Q: What does r²SCAN give for Mg32TeSe25S6 (R3m)?
A: The volume of the conventional unit cell (hexagonal axes) is 3863 Å³, the number of atoms in the cell is 192 and the volume per atom is 20.12 Å³.

Q: What does r²SCAN give for IrRu7 (Fm-3m)?
A: The volume of the conventional unit cell is 437.9 Å³ and the number of atoms in the cell is 32.

Task: estimate the r²SCAN result for barium zirconium borate (R-3c).
Answer: volume of the conventional unit cell (hexagonal axes) 789.0 Å³ and number of atoms in the cell 60

Q: What does vdW-DF-cx give for LuInGa2N4 (I-4)?
A: The volume of the conventional unit cell (16 atoms) is 217.2 Å³.

Task: estimate the r2SCAN+rVV10 result for NdBrF2 (R-3m).
Answer: volume of the conventional unit cell (hexagonal axes, 24 atoms) 456.0 Å³ and volume per atom 19.00 Å³

Q: What does GGA-PBEsol give for L12 Cu3Zn?
A: The volume of the conventional unit cell is 47.35 Å³, the number of formula units Z is 1 and the volume per atom is 11.84 Å³.

Task: estimate the PET-OMAD-S (machine-learned potential) result for Sc3Te (Cmcm).
Answer: volume of the conventional unit cell (16 atoms) 365.1 Å³

Task: estimate the GGA-PBEsol result for CsRbLi2S2 (P4mm).
Answer: volume of the conventional unit cell 145.6 Å³, number of formula units Z 1 and volume per atom 24.26 Å³

Q: What does r²SCAN give for CoPdNiSi6 (Imm2)?
A: The volume of the conventional unit cell is 245.5 Å³ and the number of atoms in the cell is 18.

Task: estimate the PET-OMat-S (machine-learned potential) result for Ag2Au (Immm).
Answer: volume of the conventional unit cell (Z = 2) 106.9 Å³ and volume per atom 17.82 Å³

Task: estimate the PET-MAD-S 1.6 (machine-learned potential) result for Pb4SSe3 (I4/mmm).
Answer: volume of the conventional unit cell 923.7 Å³, number of formula units Z 4 and volume per atom 28.87 Å³

Task: estimate the r²SCAN result for BaSrPt2O6 (P21/c).
Answer: volume of the conventional unit cell 590.0 Å³ and number of formula units Z 4

Q: What does r²SCAN give for Li3TiIn4 (P4/mmm)?
A: The volume of the conventional unit cell (8 atoms) is 152.2 Å³ and the volume per atom is 19.02 Å³.

Task: estimate the GGA-PBE result for Nb2ZrTi2N5 (Cm).
Answer: volume of the conventional unit cell 212.5 Å³ and number of formula units Z 2

Task: estimate the r²SCAN result for chromium(IV) oxide (Pnma).
Answer: volume of the conventional unit cell 124.1 Å³, number of formula units Z 4 and volume per atom 10.34 Å³

Task: estimate the GGA-PBEsol result for Au3NbSe4 (P-43m).
Answer: volume of the conventional unit cell 221.5 Å³, number of formula units Z 1 and volume per atom 27.68 Å³

Q: What does GGA-PBEsol give for CuAgO (Cmcm)?
A: The volume of the conventional unit cell (Z = 4) is 159.1 Å³.

Q: What does PET-OMat-S (machine-learned potential) give for SrCaPdGa (Amm2)?
A: The volume of the conventional unit cell is 225.7 Å³ and the number of atoms in the cell is 8.

Q: What does r²SCAN give for CaSn2O5 (C2/c)?
A: The volume of the conventional unit cell is 448.1 Å³ and the number of atoms in the cell is 32.

Q: What does MACE-MPA-0 (machine-learned potential) give for Pb3Si5 (Cm)?
A: The volume of the conventional unit cell (16 atoms) is 439.8 Å³.

Q: What does r2SCAN+U+rVV10 give for Rb3LiCo2Br8 (P-3m1)?
A: The volume of the conventional unit cell (14 atoms) is 451.5 Å³.

Q: What does r2SCAN+rVV10 give for AlGeSe (R-3m)?
A: The volume of the conventional unit cell (hexagonal axes) is 435.8 Å³ and the number of atoms in the cell is 18.

Q: What does GGA-PBEsol give for ordered CdSe0.5Te0.5 (R3m)?
A: The volume of the conventional unit cell (hexagonal axes, 12 atoms) is 374.6 Å³.

Q: What does r2SCAN+rVV10 give for CaAg2Bi2 (P21/m)?
A: The volume of the conventional unit cell (10 atoms) is 270.0 Å³ and the volume per atom is 27.00 Å³.

Task: estimate the r2SCAN+D3(BJ)+SOC result for Mg4La4Zn3CdIn4 (P-43m).
Answer: volume of the conventional unit cell 389.7 Å³ and number of formula units Z 1

Q: What does r²SCAN give for Ni2Zr3Ge4 (C2/m)?
A: The volume of the conventional unit cell is 295.9 Å³, the number of atoms in the cell is 18 and the volume per atom is 16.44 Å³.

Q: What does r2SCAN+rVV10 give for ErPdIn (P-62m)?
A: The volume of the conventional unit cell (9 atoms) is 187.9 Å³.

Q: What does GGA-PBEsol give for Y2ScMg (P4mm)?
A: The volume of the conventional unit cell (4 atoms) is 107.8 Å³ and the volume per atom is 26.94 Å³.

Q: What does PET-MAD-S 1.6 (machine-learned potential) give for CsPb2F5 (I4/mmm)?
A: The volume of the conventional unit cell (Z = 2) is 315.3 Å³.

Q: What does SevenNet-l3i5 (machine-learned potential) give for Ag2TaPO6 (P-1)?
A: The volume of the conventional unit cell (Z = 2) is 289.3 Å³.

Q: What does GFN1-xTB (tight binding) give for WTi3C4 (C2/m)?
A: The volume of the conventional unit cell (16 atoms) is 153.0 Å³ and the volume per atom is 9.565 Å³.

Task: estimate the HSE result for Y2PtP (Amm2).
Answer: volume of the conventional unit cell 172.0 Å³, number of formula units Z 2 and volume per atom 21.50 Å³